DFT results

Calculations on CoCrMgO4 [Imma, No. 74] (temperature: 300) with r2SCAN+U yield a relative weight of four-phonon processes in the scattering of heat-conducting phonons at room temperature (r2SCAN+U Boltzmann transport) of 2.3 % and a mean free path at which the normalized cumulative κph reaches 0.5 at room temperature in r²SCAN+U BTE calculations of 182.4 nm.